Computed values

compound, symmetry, method, fraction of hole scattering due to polar phonons in the pure crystal at 600 K [%], "p-type power factor anisotropy at 600 K (AMSET, best-axis peak over worst-axis value at the same doping)", "p-type PF_max (AMSET, best axis, 600 K) [μW/(cm K²)]", AMSET electrical conductivity at 600 K for a hole concentration of 10¹⁹ cm⁻³ [S/cm], "μh (p = 10¹⁹ cm⁻³, 600 K, AMSET) [cm²/(V s)]"
Nb2Au3Cu3Se8, #16, "AMSET without the carriers' screening of phonons (r2SCAN's bands fitted to HSE06's, with spin-orbit coupling)", 91, 5.3, 30.6, 76, 47